Mo₃B₄ (Immm, No. 71) | PBEsol+DMFT | linear specific heat coefficient γ 8.407 mJ/(mol K²)
Co₈Al₃B (P422, No. 89) | PBEsol+DMFT | linear specific heat coefficient γ 132.8 mJ/(mol K²)
TaRh (P4/nmm, No. 129) | PBEsol+DMFT | linear specific heat coefficient γ 4.272 mJ/(mol K²)
Hf₂Cr₃Pt (R3̄m, No. 166) | PBEsol+DMFT | linear specific heat coefficient γ 21.492 mJ/(mol K²)
W₄Ru₃Ni (Fmmm, No. 69) | PBEsol+DMFT | linear specific heat coefficient γ 15.120 mJ/(mol K²)
BaMgNi₅P₂ (P4/mmm, No. 123), +0.5% uniaxial deformation along [110] | PBEsol+DMFT | linear specific heat coefficient γ 19.125 mJ/(mol K²)
TiCuGaAl (Pmmm, No. 47), at the lattice parameters of HfCuGaAl | PBEsol+DMFT | linear specific heat coefficient γ 5.144 mJ/(mol K²)
WRu₄Al₃ (I4/mmm, No. 139) | PBEsol+DMFT | linear specific heat coefficient γ 5.384 mJ/(mol K²)
VSn (R-3m) | PBEsol+DMFT | linear specific heat coefficient γ 18.376 mJ/(mol K²)
Fe5Si7 (I4mm), -3% biaxial strain in the (001) plane, other dimensions held | PBEsol+DMFT | linear specific heat coefficient γ 42.28 mJ/(mol K²)
Ti3In2, (10-11) film, about 8 Å thick ({411} on the underlying cubic axes), with Cd for the outermost In | PBEsol+DMFT | linear specific heat coefficient γ 34.855 mJ/(mol K²)
Co₄Ni (C2/m, No. 12) | PBEsol+DMFT | linear specific heat coefficient γ 65.10 mJ/(mol K²)
Ti₃Sn, (110) thin film, thickness ≈ 10 Å | PBEsol+DMFT | linear specific heat coefficient γ 16.456 mJ/(mol K²)
Rh (P6₃/mmc, No. 194), -2% (0001) biaxial strain | PBEsol+DMFT | linear specific heat coefficient γ 3.621 mJ/(mol K²) [expt.: unstrained Rh (Fm-3m): Sommerfeld coefficient = 4.9 mJ/(mol K²) (from 1.2 to 2.0 K data)]
CoNiV₂Sb₄ (P3̄m1, No. 164) | PBEsol+DMFT | linear specific heat coefficient γ 24.536 mJ/(mol K²)
ScTiIrNi (F-43m) | PBEsol+DMFT | linear specific heat coefficient γ 9.652 mJ/(mol K²)